{"formula": "AlB5P6", "sg": "P-62m", "xc": "PBE+D3(BJ)", "volume of the conventional unit cell (Z = 1) [Å³]": 195.4}
{"formula": "Nb7O8", "sg": "Cmmm", "xc": "r²SCAN", "conventional cell volume [Å³]": 373.2, "number of formula units Z": 2, "volume per atom [Å³]": 12.44}
{"formula": "FeCo2PdN", "sg": "P4/mmm", "xc": "HSE", "unit-cell volume [Å³]": 57.53, "number of formula units Z": 1}
{"formula": "Sc2Ta2C3", "sg": "C2/m", "xc": "r²SCAN", "unit-cell volume (14 atoms) [Å³]": 189.3, "volume per atom [Å³]": 13.52}
{"formula": "Mg2HfZrRh4", "sg": "P4/mmm", "xc": "GGA-PBEsol", "cell volume [Å³]": 125.9, "number of formula units Z": 1, "volume per atom [Å³]": 15.73}
{"formula": "NaNdTi2O6", "sg": "P2_1/m", "xc": "r²SCAN", "unit-cell volume (20 atoms) [Å³]": 227.0, "volume per atom [Å³]": 11.35}
{"formula": "VIr2", "sg": "Pnma", "xc": "r²SCAN", "cell volume [Å³]": 165.8, "number of formula units Z": 4}
{"formula": "CaMgGe", "sg": "Pnma", "xc": "r²SCAN+rVV10", "unit cell volume (12 atoms) [Å³]": 274.7}
{"formula": "TlFeBr3", "sg": "Imma", "xc": "r²SCAN", "volume of the conventional unit cell (Z = 4) [Å³]": 559.4, "volume per atom [Å³]": 27.97}
{"formula": "RhSb", "sg": "P2_13", "xc": "r²SCAN", "unit-cell volume (Z = 4) [Å³]": 148.8}
{"formula": "MgZn4S2Se3", "sg": "R3m", "xc": "GGA-PBEsol", "volume of the conventional unit cell (hexagonal axes) [Å³]": 653.0, "number of formula units Z": 3, "volume per atom [Å³]": 21.77}
{"formula": "Zr2PdAu3Al2", "sg": "P3m1", "xc": "GGA-PBEsol", "conventional cell volume (Z = 1) [Å³]": 142.2}